Calculations on an As_i center in Ga5As3Se3 (space group Pmm2, orthorhombic) (at the defect's most favorable μ limit) with r2SCAN+rVV10 with HSE06 band edges (remark: further charges may be stable) yield a formation energy with Fermi level in mid gap of 2.30 eV.
Calculations on a V_Li center in Li2GeO3 (lithium metagermanate) (space group Cmc21, orthorhombic) (at the defect's most favorable μ limit) with r2SCAN with HSE06 band edges (remark: further charges may be stable) yield a formation energy with Fermi level in mid gap of 1.45 eV.
With r2SCAN with HSE06 band edges, we obtain for an O_i center in CsNaTiO3 (space group Cmcm, orthorhombic) (at the defect's most favorable μ limit) a formation energy with Fermi level in mid gap of 2.14 eV.
Calculations on a V_F center in BaAg2PdF6 (space group C2/m, monoclinic) (4e site at (0.25, 0.25, 0), most favorable growth conditions for the defect) with r2SCAN with HSE06 band edges (remark: further charges may be stable) yield a formation energy with Fermi level in mid gap of 1.19 eV.
With r2SCAN+rVV10 with HSE06 band edges, we obtain for N on Te's site in ZrGeTe4 (space group Cmc21) (site 4a at 0 0.22 0.42, in the growth that favours it most) a formation energy with Fermi level in mid gap of 1.74 eV.
Calculations on a Sn_Bi center in Bi(HSeO3)(SeO3) (space group Cc, monoclinic) (at the defect's most favorable μ limit) with r2SCAN+rVV10 with HSE06 band edges yield a formation energy with Fermi level in mid gap of 1.57 eV.
With r2SCAN with HSE06 band edges, we obtain for a F_O center in CaZnOS (calcium zinc oxysulfide) (space group P63mc, hexagonal) (at the defect's most favorable μ limit) a formation energy with Fermi level in mid gap of 0.56 eV.
With r2SCAN+rVV10 with HSE06 band edges, we obtain for a Sb_Bi center in Al2BiSb (space group I-42d, tetragonal) (at the defect's most favorable μ limit) (remark: Its formation energy is below zero at every Fermi level, so either the crystal takes up this defect in bulk, or a competing phase that would limit it isn't listed) a formation energy with Fermi level in mid gap of -0.21 eV.
Calculations on Mg vacancy in MgTiIrAl (space group F-43m) (in the growth that favours it most) with r2SCAN with HSE06 band edges (remark: further charges may be stable) yield a formation energy with Fermi level in mid gap of -0.54 eV.
Calculations on S vacancy in Bi2O2S (space group Pnnm) (in the growth that favours it most) with r2SCAN with HSE06 band edges (remark: further charges may be stable) yield a formation energy with Fermi level in mid gap of -0.40 eV.
Calculations on a V_O center in Ca2ZnO3 (space group Cmc21, orthorhombic) (under growth conditions most conducive to the defect, on the 4a site at (0, 0.37, 0.05)) with r2SCAN with HSE06 band edges (remark: further charges may be stable) yield a formation energy with Fermi level in mid gap of 0.68 eV.
Calculations on F on S's site in RbCu2VS4 (space group Ama2) (site 4b at 0.25 0.3 0.51, in the growth that favours it most) with r2SCAN with HSE06 band edges (remark: further charges may be stable) yield a formation energy with Fermi level in mid gap of 1.05 eV.
With r2SCAN with HSE06 band edges, we obtain for interstitial Cu in 2H-YCuO2 (space group P63/mmc) (in the growth that favours it most) (remark: further charges may be stable) a formation energy with Fermi level in mid gap of 2.03 eV.
Calculations on a V_Sr center in Sr4Nb2O9 (space group P63/m, hexagonal) (Wyckoff position 4f (1/3, 2/3, 0.14), most favorable growth conditions for the defect) with r2SCAN with HSE06 band edges (remark: further charges may be stable) yield a formation energy with Fermi level in mid gap of 0.93 eV.
Calculations on a Se_Te center in Cu2HfTe2Se (space group C2/m, monoclinic) (4i site at (0.42, 0, 0.63), under the growth conditions most favorable for the defect) with r2SCAN with HSE06 band edges yield a formation energy with Fermi level in mid gap of 0.16 eV.
Calculations on Ba on K's site in K2Te (space group Fm-3m) (in the growth that favours it most) with r2SCAN+rVV10 with HSE06 band edges yield a formation energy with Fermi level in mid gap of -0.48 eV.
Calculations on a Cl_O center in γ-TCP (Wyckoff position 18h (0.16, 0.84, 0.57), at the chemical potential limit most favourable to the defect) with r2SCAN with HSE06 band edges yield a formation energy with Fermi level in mid gap of 3.92 eV.
With r2SCAN with HSE06 band edges, we obtain for a V_Cd center in CdGaAsS (space group R3m, rhombohedral) (at the defect's most favorable μ limit) (remark: further charges may be stable) a formation energy with Fermi level in mid gap of 1.58 eV.
Calculations on a Na_i center in Na14Cd2O9 (space group P-3, trigonal) (at the defect's most favorable μ limit) with r2SCAN with HSE06 band edges yield a formation energy with Fermi level in mid gap of -0.50 eV.
With r2SCAN with HSE06 band edges, we obtain for Sb on Sn's site in Cd2SnSiP4 (space group I-4) (in the growth that favours it most) a formation energy with Fermi level in mid gap of 1.01 eV.
With r2SCAN+rVV10 with HSE06 band edges, we obtain for Hf on La's site in LaPS4 (space group I41/acd) (site 8a at 0 0.25 0.38, in the growth that favours it most) (remark: further charges may be stable) a formation energy with Fermi level in mid gap of 1.15 eV.
Calculations on an O_As center in In2AsP (space group P-4m2, tetragonal) (at the defect's most favorable μ limit) with r2SCAN+rVV10 with HSE06 band edges yield a formation energy with Fermi level in mid gap of 1.45 eV.
Calculations on In on Cd's site in CdGaSbSe (space group R3m) (in the growth that favours it most) with r2SCAN+rVV10 with HSE06 band edges yield a formation energy with Fermi level in mid gap of 0.23 eV.
With r2SCAN with HSE06 band edges, we obtain for Sn vacancy in half-Heusler TaCoSn (space group F-43m) (in the growth that favours it most) a formation energy with Fermi level in mid gap of 5.04 eV.